{"formula": "Li4MgAs2", "sg": "R-3m", "xc": "HSE06+D3", "unit cell volume (hexagonal axes, 21 atoms) [Å³]": 311.6, "volume per atom [Å³]": 14.84}
{"formula": "trigonal gallium zirconium nitride Ga7Zr3N9", "sg": "P3m1, #156", "xc": "DFT-r2SCAN", "cell volume [Å³]": 232.6, "number of formula units Z": 1}
{"formula": "monoclinic strontium magnesium cadmium phosphide SrMgCdP2", "sg": "P2_1/c, #14", "xc": "DFT-r2SCAN", "unit-cell volume (Z = 4) [Å³]": 469.8}
{"formula": "orthorhombic LaSn2 intermetallic", "sg": "Cmmm, #65", "xc": "DFT-r2SCAN", "unit cell volume [Å³]": 356.5, "number of atoms in the cell": 12}
{"formula": "orthorhombic TaNbCo intermetallic", "sg": "Fmmm, #69", "xc": "DFT-r2SCAN", "unit cell volume (Z = 8) [Å³]": 368.4}
{"formula": "monoclinic FeZrSbO6", "sg": "P2_1/c, #14", "xc": "DFT-r2SCAN", "volume of the conventional unit cell [Å³]": 406.4, "number of formula units Z": 4}
{"formula": "CuNiZn2", "sg": "P4/mmm", "xc": "DFT-HSE06", "unit cell volume (Z = 1) [Å³]": 49.67, "volume per atom [Å³]": 12.42}
{"formula": "trigonal rubidium magnesium rhodium chloride RbMgRhCl6", "sg": "P312, #149", "xc": "SevenNet-0 (machine-learned potential)", "cell volume (Z = 1) [Å³]": 259.3}